{"compound": "MnPtY", "space_group": "Pnma, No. 62", "method": "r²SCAN", "unit cell volume [Å³]": 242.5, "number of atoms in the cell": 12}
{"compound": "CN3Nb4", "space_group": "Fmm2, No. 42", "method": "GGA-PBEsol", "unit cell volume (Z = 4) [Å³]": 345.1, "volume per atom [Å³]": 10.79}
{"compound": "Mo2P4TaW", "space_group": "Amm2, No. 38", "method": "PET-OMat-S (machine-learned potential)", "unit cell volume (Z = 2) [Å³]": 238.3, "volume per atom [Å³]": 14.90}
{"compound": "AsRhSr", "space_group": "P6_3/mmc, No. 194", "method": "GGA-PBEsol", "unit cell volume [Å³]": 135.1, "number of atoms in the cell": 6}
{"compound": "Ag2HgO2", "space_group": "I4/mmm, No. 139", "method": "MACE-MPA-0 (machine-learned potential)", "unit cell volume (10 atoms) [Å³]": 164.7}
{"compound": "Ni7Ru", "space_group": "Fm-3m, No. 225", "method": "GGA-PBEsol", "unit cell volume (32 atoms) [Å³]": 346.2}
{"compound": "GeNi3Pd3Si2", "space_group": "P-6, No. 174", "method": "BEEF-vdW", "unit cell volume (Z = 1) [Å³]": 119.5, "volume per atom [Å³]": 13.28}
{"compound": "AlCaIr2Zr", "space_group": "I-4m2, No. 119", "method": "MACE-MPA-0 (machine-learned potential)", "unit cell volume [Å³]": 203.9, "number of formula units Z": 2, "volume per atom [Å³]": 20.39}
{"compound": "GaMn8", "space_group": "I4/mmm, No. 139", "method": "GGA-PBEsol", "unit cell volume [Å³]": 193.4, "number of formula units Z": 2}
{"compound": "BaO5Sr4", "space_group": "C2/m, No. 12", "method": "r²SCAN", "unit cell volume [Å³]": 359.7, "number of formula units Z": 2, "volume per atom [Å³]": 17.98}
{"compound": "GeScSbS4", "space_group": "I-4m2", "method": "RPBE", "unit cell volume (Z = 2) [Å³]": 327.3}
{"compound": "BaMgS2", "space_group": "R-3m, No. 166", "method": "r²SCAN+rVV10", "unit cell volume (hexagonal axes) [Å³]": 292.0, "number of formula units Z": 3, "volume per atom [Å³]": 24.33}
{"compound": "ScRh4Zn3", "space_group": "Im-3m", "method": "r²SCAN", "unit cell volume (16 atoms) [Å³]": 223.4, "volume per atom [Å³]": 13.96}
{"compound": "LuCoNiAs2", "space_group": "P4/nmm", "method": "GGA-PBEsol", "unit cell volume [Å³]": 149.7, "number of formula units Z": 2, "volume per atom [Å³]": 14.97}
{"compound": "Cr3Mo", "space_group": "Cmcm, No. 63", "method": "GGA-PBEsol", "unit cell volume [Å³]": 196.2, "number of atoms in the cell": 16}
{"compound": "BiClO2Pb", "space_group": "I4mm, No. 107", "method": "HSE06+D3", "unit cell volume [Å³]": 185.5, "number of formula units Z": 2}